- SeO<sub>2</sub> (Pbcm, orthorhombic): DFT (r2SCAN) total magnetic moment 0.00 μB per formula unit
- EuRh<sub>8</sub>CoSi<sub>2</sub> (I4<sub>1</sub>/amd, tetragonal): PBE+U (remark: another spin order may be lower) total magnetic moment 4.8 μB per formula unit
- WRe<sub>2</sub>S<sub>5</sub>Te (P3m1, trigonal): r²SCAN+rVV10 (remark: doubtful; another spin order may be lower) total magnetic moment 1.04 μB per formula unit
- Lu<sub>2</sub>Hf<sub>5</sub>N<sub>8</sub> (I4/mmm, tetragonal): DFT (r2SCAN) total magnetic moment 0.00 μB per formula unit
- BiNbO<sub>4</sub> (Cmc2<sub>1</sub>, orthorhombic): DFT (r2SCAN) total magnetic moment 0.00 μB per formula unit
- (CNCl)<sub>2</sub>(CO<sub>2</sub>) (C2/m, monoclinic): r²SCAN+D4 total magnetic moment 0.00 μB per formula unit
- LiPuSb (P63/mmc): DFT-PBE total magnetic moment 6.0 μB per formula unit
- Ti<sub>6</sub>CrMn<sub>5</sub> (Cmmm, orthorhombic): DFT (r2SCAN) (remark: doubtful; another spin order may be lower) total magnetic moment 6.87 μB per formula unit